DFT results

Task: estimate the r2SCAN+rVV10 result for AgIn5S8 [P-42m].
Answer: √⟨u²⟩ per Cartesian component for Ag at 0 K 0.058 Å, √⟨u²⟩ per Cartesian component for In at 0 K 0.043 Å and √⟨u²⟩ per Cartesian component for S at 0 K 0.055 Å

Q: What does r2SCAN meta-GGA give for As3 Ru2 Sb1 [Pm, monoclinic]?
A: The √⟨u²⟩ per Cartesian component for Ru at 0 K is 0.031 Å, the √⟨u²⟩ per Cartesian component for Sb at 0 K is 0.031 Å and the √⟨u²⟩ per Cartesian component for As at 0 K is 0.036 Å.

Q: What does r2SCAN meta-GGA give for As3 Cl1 O12 Sr5 [P6<sub>3</sub>/m, hexagonal]?
A: The √⟨u²⟩ per Cartesian component for Sr at 0 K is 0.042 Å, the √⟨u²⟩ per Cartesian component for As at 0 K is 0.037 Å, the √⟨u²⟩ per Cartesian component for O at 0 K is 0.065 Å and the √⟨u²⟩ per Cartesian component for Cl at 0 K is 0.062 Å.

Task: estimate the r2SCAN+U result for Cr1 F5 Rb2 [Pnma, orthorhombic].
Answer: √⟨u²⟩ per Cartesian component for Rb at 0 K 0.050 Å, √⟨u²⟩ per Cartesian component for Cr at 0 K 0.041 Å and √⟨u²⟩ per Cartesian component for F at 0 K 0.068 Å

Q: What does r2SCAN+rVV10 give for K4CdBr6 [R-3c]?
A: The √⟨u²⟩ per Cartesian component for K at 0 K is 0.069 Å, the √⟨u²⟩ per Cartesian component for Cd at 0 K is 0.045 Å and the √⟨u²⟩ per Cartesian component for Br at 0 K is 0.054 Å.

Task: estimate the r2SCAN+U result for Sr2MnSbO6 [I4/m].
Answer: √⟨u²⟩ per Cartesian component for Sr at 0 K 0.040 Å, √⟨u²⟩ per Cartesian component for Mn at 0 K 0.037 Å, √⟨u²⟩ per Cartesian component for Sb at 0 K 0.028 Å and √⟨u²⟩ per Cartesian component for O at 0 K 0.059 Å

Q: What does r2SCAN+U give for La2CoHfO6 [P21/c]?
A: The √⟨u²⟩ per Cartesian component for La at 0 K is 0.034 Å, the √⟨u²⟩ per Cartesian component for Co at 0 K is 0.040 Å, the √⟨u²⟩ per Cartesian component for Hf at 0 K is 0.028 Å and the √⟨u²⟩ per Cartesian component for O at 0 K is 0.058 Å.

Task: estimate the r2SCAN meta-GGA result for B1 Cu1 Hg2 Se4 [I-4, tetragonal].
Answer: √⟨u²⟩ per Cartesian component for Cu at 0 K 0.054 Å, √⟨u²⟩ per Cartesian component for Hg at 0 K 0.046 Å, √⟨u²⟩ per Cartesian component for B at 0 K 0.061 Å and √⟨u²⟩ per Cartesian component for Se at 0 K 0.042 Å

Task: estimate the r2SCAN meta-GGA result for Ho1 Si1 Ti1 [P4/nmm, tetragonal].
Answer: √⟨u²⟩ per Cartesian component for Ho at 0 K 0.033 Å, √⟨u²⟩ per Cartesian component for Ti at 0 K 0.043 Å and √⟨u²⟩ per Cartesian component for Si at 0 K 0.050 Å

Task: estimate the r2SCAN meta-GGA result for Ni3 Rb2 S4 [Fmmm, orthorhombic].
Answer: √⟨u²⟩ per Cartesian component for Rb at 0 K 0.054 Å, √⟨u²⟩ per Cartesian component for Ni at 0 K 0.045 Å and √⟨u²⟩ per Cartesian component for S at 0 K 0.053 Å

Q: What does r2SCAN+rVV10 give for Se2 Sn1 [Fd-3m, cubic]?
A: The √⟨u²⟩ per Cartesian component for Sn at 0 K is 0.039 Å and the √⟨u²⟩ per Cartesian component for Se at 0 K is 0.043 Å.

Task: estimate the r2SCAN meta-GGA result for Cu1 In4 S8 Sn1 [R3m, rhombohedral].
Answer: √⟨u²⟩ per Cartesian component for Cu at 0 K 0.056 Å, √⟨u²⟩ per Cartesian component for In at 0 K 0.041 Å, √⟨u²⟩ per Cartesian component for Sn at 0 K 0.041 Å and √⟨u²⟩ per Cartesian component for S at 0 K 0.053 Å